* W (Fd3̄m), +0.75% biaxial strain in the (001) plane: r²SCAN mass density 18.33 g/cm³, mean distance to the closest neighbouring atom 2.739 Å, shortest center-to-vertex distance in the W coordination polyhedron 2.596 Å, distance from W to its farthest first-shell neighbor 3.190 Å, lattice strain Δd/d0 of the (001) planes -1.235 %; vs lab value: unstrained W (bcc, Im-3m): density = 19.3 g/cm³ (wire)
* SbO(AsO4) (P212121), electrons: HSE06 + SOC (PF/τ)_max (600 K) 7.3 ×10¹⁰ W/(m K² s), (PF/τ)_max (900 K) 13 ×10¹⁰ W/(m K² s)
* SrCo₂In₉ (P6/mmm): r²SCAN ωp 3.03 eV, rms band velocity at the Fermi level 6.32 ×10⁵ m/s, ρλ 36.5 ×10⁻¹⁶ Ω m², min. plasma freq. 2.84 eV, largest intraband plasma frequency 3.38 eV, product of resistivity and electron mean free path along the most favourable axis 29.4 ×10⁻¹⁶ Ω m²
* Pd8As2Te (C2/m): HSE calculated SOC-corrected band gap 0.00 eV
* scheelite-type CaZnF₄, (001) facet: r²SCAN surface energy σ 0.6 J m⁻²
* a-Fe₆₆Co₁₄Cr₁₀Hf₁₀: r²SCAN (remark: a learned potential made the glass) ρ 8.773 g/cm³, average coordination number Z 12.6, average nearest-neighbor bond length 2.653 Å, formation energy per atom (E_form) 0.100 eV per atom
* SrGeSe₃ (C2/m): r2SCAN+rVV10 (remark: without LO-TO splitting) highest-frequency Γ mode without LO–TO splitting 316 1/cm
* Ba₃YIn₄ (P4/mmm): r²SCAN E_form -0.5 eV per atom
* La₂OSe₂ (Pnma): r2SCAN+rVV10 bulk-to-shear modulus ratio 2.42, longitudinal sound velocity vL 3.97 km s⁻¹, speed of sound (transverse waves) 2.05 km s⁻¹, mean sound velocity vm 2.30 km s⁻¹, Debye temperature 233 K, theoretical minimum κL 0.52 W m-1 K-1
* LaWB4 (Pbam), (211) surface: r²SCAN surface energy σ 2.2 J m⁻²
* F-43m HoNiSb(110) on P-43m Cu3TaS4(110): r2SCAN+rVV10 with HSE06 band edges (remark: 4f levels left out) valence band offset (film relative to the substrate) 1.41 eV, conduction band offset (film relative to the substrate) -1.03 eV
* LaTa₃O₆ (P6₃/mcm): HSE total (electronic + ionic) dielectric constant 13
* β-U₂N₃: r²SCAN bare intraband plasma frequency ħω_p 1.23 eV, lowest unscreened intraband plasma energy over electric-field directions 1.16 eV, energy of the lowest plasmon mode 14.91 eV, solar absorptance of an opaque sample 64 %, visible light transmission (VLT) through a 10 nm film 50 %, bandwidth of hyperbolic dispersion 0.00 eV
* Bi₃InSe₆ (R3m): HSE06 + SOC intrinsic carrier concentration at 300 K 1.3e+16 cm⁻³, intrinsic carrier concentration at 600 K 6.8e+17 cm⁻³, intrinsic carrier concentration at 900 K 3.9e+18 cm⁻³
* Cu₂PuO₂(PO₄)₂ (C2/m): r²SCAN elastic modulus c11 109 GPa, elastic modulus c12 84.1 GPa, elastic modulus c13 48.4 GPa, elastic modulus c22 196 GPa, elastic modulus c23 53.8 GPa, elastic modulus c33 173 GPa
* BaNb₂O₆ (Pbam): r²SCAN shear modulus 61.8 GPa, Young's modulus 160 GPa, negative ratio of transverse to axial strain 0.29, mass density 5.57 g/cm³, bulk modulus 117 GPa, universal anisotropy index (5G_V/GR + KV/KR − 6) 1.3; vs lab value: BaNb2O6 (orthorhombic): density = 5.44 g/cm³ (298 K)
* In₂S₃ (I4₁md), hole transport: HSE06 + SOC thermoelectric power (TEP) at 300 K with doping of 1e+18 per cubic centimetre 599 μV K⁻¹, thermoelectric power (TEP) at 300 K with doping of 1e+19 per cubic centimetre 403 μV K⁻¹, thermoelectric power (TEP) at 300 K with doping of 1e+20 per cubic centimetre 222 μV K⁻¹, thermoelectric power (TEP) at 300 K with doping of 1e+21 per cubic centimetre 80 μV K⁻¹
* Na₄SnO₃ (Cc): HSE calculated VBM–CBM gap 2.6 eV
* high-temperature monoclinic BiPO₄, nitrogen substitutional on oxygen, site 2e at 0.76 0.25 0.32, in the growth that favours it most: r2SCAN with HSE06 band edges E_form (EF at midgap) 1.65 eV
* AgAu₃Si (Amm2): r²SCAN NN Au–Si separation 2.37 Å, NN Ag–Au separation 2.86 Å
* Ti₅NbNi₄ (P4/mmm): r²SCAN main component Vzz of the EFG tensor at Nb -1.31 ×10²¹ V/m², asymmetry parameter of the electric field gradient at Nb 0.00, magnitude of the Nb quadrupole coupling constant 10.2 MHz, max. NQR freq. (Nb) 1.69 MHz
* CsFe₂P₆O₁₈ (C2/m): r2SCAN+U E_form -2.3 eV per atom
* TiSn₄S₅Se₅ (P3m1), bromine substitutional on selenium (site 3 of 5), 1 in 15: r2SCAN+D3(BJ) a 3.703 Å, unit-cell edge length c 30.32 Å, average bond length at the dopant site (3 nearest neighbors) 2.861 Å, relative change in volume per atom 0.589 %
* SrMgPdCu (R3m): r²SCAN resistivity–mean free path product along the worst axis 21.6 ×10⁻¹⁶ Ω m²